First-principles data

MnTaSe4 in P2/m by r2SCAN+rVV10 => DOS at the Fermi level (SOC included) 0.35 per eV per atom
ZnGa9Al2 in P4/mmm, no. 123 by r2SCAN meta-GGA => density of states at the Fermi level 0.39 per eV per atom
LaPdGaSn in R3m, no. 160, lattice parameters set to LaPdGaAl values by DFT (PBEsol) => calculated band gap 0.00 eV
Mg2Zn3STe4 in R3m, no. 160 by r2SCAN+SOC (remark: doubtful: it includes the strain energy of another functional's geometry) => E_f -0.84 eV per atom
AgNb3O8 in Ibam, no. 72, vacant oxygen site, Wyckoff 8j, x = 0.11, y = 0.57, z = 0, at equilibrium with the decomposition phases by r2SCAN with HSE06 band edges (remark: further charges may be stable) => defect formation energy ΔHD,q (q = +2, EF = EV) -1.61 eV, defect formation energy ΔHD,q (q = +1, EF = EV) 0.71 eV, defect formation energy ΔHD,q (q = 0, EF = EV) 2.97 eV
Zr3VSe6 in R-3, no. 148 by r2SCAN meta-GGA => rigidity modulus 44.2 GPa, modulus of elasticity 106 GPa, transverse contraction ratio 0.20, crystallographic density Dx 5.78 g/cc, K 58.2 GPa, universal anisotropy index A^U 0.16
tantalum diboride (0001) (P6/mmm)/lead(II) oxide (100) (Pbcm) stack by r2SCAN+rVV10 => shortest nearest-neighbor distance across the interface 1.88 Å, dipole potential step across the interface 1.76 eV
RbKAgCl3 in P2_1/m, no. 11 by r2SCAN+rVV10 shifted to the HSE06 gap => n at 589 nm along the indicatrix axis 45° from the crystallographic c axis 1.64, n(589 nm) at 33° from the a axis 1.65, b-axis refractive index at 589 nm 1.66